DFT results

According to r2SCAN+rVV10, ReF6 (Pnma) has an electron DOS mass mde of 9.7 mₑ, an effective density of states for electrons at T = 300 K of 7.6e+20 per cm³, an energy offset of the next same-spin conduction band of 0.00 eV, a separation between Ec↑ and Ec↓ of 0.37 eV, an effective mass of holes of 24 mₑ and a density of states effective mass of holes of 12 mₑ. According to r2SCAN, Rb3K4AgF8 (C2/m) has an electron DOS mass mde of 0.71 mₑ, an effective density of states for electrons at T = 300 K of 1.5e+19 per cm³, an E_CB2 − E_CB1 of 2.49 eV, an effective mass of holes of 37 mₑ, a density of states effective mass of holes of 22 mₑ and a NV (300 K) of 2.7e+21 per cm³.